| crystal | space group | functional | result |
|---|---|---|---|
| Mg1 Mo2 O8 Zn1 | P2 | PET-OMAD-S (machine-learned potential) | cell volume V (12 atoms) 130.4 Å³ |
| platinum digermanide (PtGe2) | Pnnm | GGA-PBEsol | unit cell volume (Z = 2) 104.7 Å³ |
| Cu1 Ge2 Te3 | Imm2 | HSE | cell volume V 300.5 Å³; number of atoms in the cell 12 |
| YLa3O | Pm-3m | r²SCAN+D3(BJ)-ATM | cell volume V 138.0 Å³; number of formula units Z 1 |
| Sc4RuCo3 | P4/mmm | GGA-PBEsol | cell volume V 119.1 Å³; number of atoms in the cell 8; volume per atom 14.89 Å³ |
| Co1 Cu3 Ni2 | Cm | PET-OMat-S (machine-learned potential) | cell volume 136.3 Å³; number of formula units Z 2 |
| C6H5N5 | P-1 | r²SCAN+rVV10 | volume of the unit cell (32 atoms) 302.7 Å³; volume per atom 9.460 Å³ |
| C1 Ca1 In1 Sr2 | P4/mmm | HSE | cell volume 154.3 Å³; number of formula units Z 1 |
| AgBi2O3F | P21/m | SevenNet-l3i5+D3(BJ) (machine-learned potential) | volume of the unit cell (14 atoms) 229.0 Å³ |
| Ag1 In1 Mg1 Se3 | Cm | r²SCAN+rVV10 | unit cell volume (Z = 2) 325.2 Å³ |
| Si3 Sn2 | C2/m | GFN1-xTB (tight binding) | volume of the conventional unit cell 505.9 Å³; number of formula units Z 4 |
| Ca11 F12 O12 Zn1 | P1 | r²SCAN | cell volume V (Z = 1) 463.3 Å³ |
| cadmium chloride (CdCl2) | R-3m | PET-MAD-S 1.6+D3(BJ) (machine-learned potential) | unit cell volume (hexagonal axes, 9 atoms) 222.1 Å³ |
| Y4C2SbP | P-6m2 | PET-OMat-S (machine-learned potential) | unit cell volume (Z = 1) 167.7 Å³ |
| C8H12FeKN8 | C2/c | r²SCAN+rVV10 | volume of the unit cell (Z = 4) 1322 Å³; volume per atom 11.02 Å³ |
| rock-salt KBr | Fm-3m | r²SCAN | unit cell volume (8 atoms) 288.6 Å³; volume per atom 36.08 Å³ |
| Ba1 Br6 Cd1 K2 | R3 | r²SCAN+rVV10 | cell volume (hexagonal axes, 30 atoms) 1095 Å³ |
| BeNiF5 | P1 | r²SCAN+U | cell volume V 153.9 Å³; number of atoms in the cell 14 |
| Se8 Ti1 Zr3 | P-43m | MACE-MPA-0 (machine-learned potential) | cell volume V 285.9 Å³; number of formula units Z 1; volume per atom 23.83 Å³ |
| As1 Ba2 P1 Zn1 | Pmmn | r²SCAN+rVV10 | unit cell volume 294.9 Å³; number of formula units Z 2 |
| Ba4 Bi2 O1 | I-42d | r²SCAN+rVV10 | unit cell volume 1097 Å³; number of atoms in the cell 28 |
| IrIn4 | Im-3m | r²SCAN | cell volume V (10 atoms) 243.4 Å³ |
| Ba2SrHfTi2O9 | Cmmm | GGA-PBE | cell volume 404.3 Å³; number of atoms in the cell 30 |
| Mg1 O4 Si1 Zn1 | Imma | r²SCAN | unit cell volume 546.0 Å³; number of formula units Z 8; volume per atom 9.750 Å³ |
| Ag6 Au1 | Fmmm | PET-OMat-S (machine-learned potential) | unit cell volume (Z = 4) 499.6 Å³; volume per atom 17.84 Å³ |
| Al2 B2 Sc3 | Cmmm | r²SCAN | conventional cell volume (Z = 2) 211.4 Å³ |
| Ge2 Ir1 Pd7 Si6 | Pm | GGA-PBE | unit cell volume 245.5 Å³; number of formula units Z 1 |
| LaGa6Al | P4/mmm | GGA-PBEsol | volume of the unit cell (Z = 1) 159.1 Å³ |
| W3Zn2CdGa6 | Fmmm | HSE12 | cell volume 727.6 Å³; number of atoms in the cell 48 |
| B2 ScPt | - | r²SCAN | unit-cell volume 35.48 Å³; number of formula units Z 1 |
| mercury telluride (HgTe) | P-3m1 | HSE06+D3(BJ) | cell volume V 127.4 Å³; number of formula units Z 2 |
| Cd1 Se4 Zn3 | Pm | PET-OMat-S (machine-learned potential) | unit-cell volume 200.9 Å³; number of formula units Z 1; volume per atom 25.12 Å³ |